DFT results

Task: estimate the hybrid DFT (HSE06) result for Cu₃NiO(PO₄)₂ (space group P2₁/c, No. 14).
Answer: largest sphere-integrated Ni moment magnitude 1.74 Bohr magnetons, largest sphere-integrated Cu moment magnitude 0.76 Bohr magnetons and largest sphere-integrated O moment magnitude 0.14 Bohr magnetons

Task: estimate the hybrid DFT (HSE06) result for Ba₂InZrS₅ (space group Cmc2₁, No. 36).
Answer: largest sphere-integrated Zr moment magnitude 0.39 Bohr magnetons

Task: estimate the hybrid DFT (HSE06) result for K₃SrF₇ (space group Cm, No. 8).
Answer: largest sphere-integrated F moment magnitude 0.48 Bohr magnetons

Task: estimate the hybrid DFT (HSE06) result for caesium manganate (Cs₂MnO₄) (space group Cc, No. 9).
Answer: largest sphere-integrated Mn moment magnitude 0.82 Bohr magnetons

Task: estimate the hybrid DFT (HSE06) result for Sr₃AcV₂O₈ (space group C2, No. 5).
Answer: largest sphere-integrated V moment magnitude 1.42 Bohr magnetons

Task: estimate the hybrid DFT (HSE06) result for Na2MnInCl6 (space group R3).
Answer: largest sphere-integrated Mn moment magnitude 4.44 Bohr magnetons and largest sphere-integrated In moment magnitude 0.31 Bohr magnetons

Q: What does hybrid DFT (HSE06) give for Cs₃TlCo₂Br₈ (space group P3̄m1, No. 164)?
A: The largest sphere-integrated Co moment magnitude is 2.59 Bohr magnetons.

Q: What does hybrid DFT (HSE06) give for MnFeSi₂O₆ (space group C2/c, No. 15)?
A: The largest sphere-integrated Mn moment magnitude is 4.24 Bohr magnetons and the largest sphere-integrated Fe moment magnitude is 3.33 Bohr magnetons.

Q: What does hybrid DFT (HSE06) give for Mg₄NiO₅ (space group C2/m, No. 12)?
A: The largest sphere-integrated Ni moment magnitude is 1.71 Bohr magnetons.

Task: estimate the hybrid DFT (HSE06) result for RaRhF₆ (space group R3̄m, No. 166).
Answer: largest sphere-integrated Rh moment magnitude 0.62 Bohr magnetons

Task: estimate the hybrid DFT (HSE06) result for CaNiMoO(PO₄)₂ (space group Pnma, No. 62).
Answer: largest sphere-integrated Ni moment magnitude 1.71 Bohr magnetons and largest sphere-integrated Mo moment magnitude 0.94 Bohr magnetons

Task: estimate the hybrid DFT (HSE06) result for RbNa₂Fe₃(P₂O₇)₂Cl (space group C2/c, No. 15).
Answer: largest sphere-integrated Fe moment magnitude 3.46 Bohr magnetons

Task: estimate the hybrid DFT (HSE06) result for GaCr2VO6 (space group R3).
Answer: largest sphere-integrated Cr moment magnitude 2.45 Bohr magnetons and largest sphere-integrated V moment magnitude 1.52 Bohr magnetons

Q: What does hybrid DFT (HSE06) give for Fr₃OsO₄ (space group I4/mmm, No. 139)?
A: The largest sphere-integrated Os moment magnitude is 0.35 Bohr magnetons and the largest sphere-integrated O moment magnitude is 0.21 Bohr magnetons.

Task: estimate the hybrid DFT (HSE06) result for MgFeGe₂O₆ (space group C2/c, No. 15).
Answer: largest sphere-integrated Fe moment magnitude 3.47 Bohr magnetons

Q: What does hybrid DFT (HSE06) give for MgFeVMo₃O₁₄ (space group P2₁, No. 4)?
A: The largest sphere-integrated Fe moment magnitude is 4.02 Bohr magnetons and the largest sphere-integrated O moment magnitude is 0.10 Bohr magnetons.

Q: What does hybrid DFT (HSE06) give for ZnMoF₆ (space group R3̄, No. 148)?
A: The largest sphere-integrated Mo moment magnitude is 1.13 Bohr magnetons.

Q: What does hybrid DFT (HSE06) give for LaCeOs₂P₂O₂ (space group P4mm, No. 99)?
A: The largest sphere-integrated Ce moment magnitude is 0.90 Bohr magnetons.

Task: estimate the hybrid DFT (HSE06) result for CuZn4(TeO3)4Cl2 (space group P-1).
Answer: largest sphere-integrated Cu moment magnitude 0.74 Bohr magnetons

Q: What does hybrid DFT (HSE06) give for RbNa₂HgF₈ (space group P1̄, No. 2)?
A: The largest sphere-integrated Hg moment magnitude is 0.61 Bohr magnetons and the largest sphere-integrated F moment magnitude is 0.48 Bohr magnetons.

Q: What does hybrid DFT (HSE06) give for Sr₂GaTiO₆ (space group Fm3̄m, No. 225)?
A: The largest sphere-integrated O moment magnitude is 0.18 Bohr magnetons.

Q: What does hybrid DFT (HSE06) give for Sr₂BiNiO₆ (space group I4/m, No. 87)?
A: The largest sphere-integrated Ni moment magnitude is 0.97 Bohr magnetons.

Task: estimate the hybrid DFT (HSE06) result for Na₂CeScCl₈ (space group P2/m, No. 10).
Answer: largest sphere-integrated Ce moment magnitude 0.98 Bohr magnetons

Q: What does hybrid DFT (HSE06) give for MgCoF₅ (space group Immm, No. 71)?
A: The largest sphere-integrated Co moment magnitude is 3.19 Bohr magnetons and the largest sphere-integrated F moment magnitude is 0.12 Bohr magnetons.

Task: estimate the hybrid DFT (HSE06) result for Sc3WO7 (space group C2221).
Answer: largest sphere-integrated W moment magnitude 0.39 Bohr magnetons

Q: What does hybrid DFT (HSE06) give for Na2Mn3O7 (space group P-1)?
A: The largest sphere-integrated Mn moment magnitude is 2.61 Bohr magnetons.

Q: What does hybrid DFT (HSE06) give for Ag2Ni2TeO6 (space group C2/m)?
A: The largest sphere-integrated Ni moment magnitude is 1.70 Bohr magnetons.

Task: estimate the hybrid DFT (HSE06) result for Ba₃Mn₂MoO₉ (space group P3̄m1, No. 164).
Answer: largest sphere-integrated Mn moment magnitude 3.56 Bohr magnetons

Task: estimate the hybrid DFT (HSE06) result for CaZrV2O7 (space group C2).
Answer: largest sphere-integrated V moment magnitude 0.75 Bohr magnetons

Q: What does hybrid DFT (HSE06) give for CsK2UF6 (space group R3)?
A: The largest sphere-integrated U moment magnitude is 2.45 Bohr magnetons.

Q: What does hybrid DFT (HSE06) give for Na₃CdIn₂O₆ (space group C2/m, No. 12)?
A: The largest sphere-integrated O moment magnitude is 0.23 Bohr magnetons and the largest sphere-integrated Cd moment magnitude is 0.11 Bohr magnetons.

Q: What does hybrid DFT (HSE06) give for TlMgUBr₆ (space group P3̄1c, No. 163)?
A: The largest sphere-integrated U moment magnitude is 2.79 Bohr magnetons.